Computed values

[r2SCAN+rVV10] Zn2Si2SbAs3 (space group C2): net magnetic moment = 0.00 μB per formula unit
[r²SCAN] PaN (space group Fm-3m): net magnetic moment = 0.00 μB per formula unit
[r²SCAN] Cs2NiPdC4N4Br2 (space group I4/mmm) (remark: another spin order may be lower): net magnetic moment = 2.00 μB per formula unit
[GGA-PBEsol] Fe2Rh5Pt (space group I4/mmm): net magnetic moment = 7.47 μB per formula unit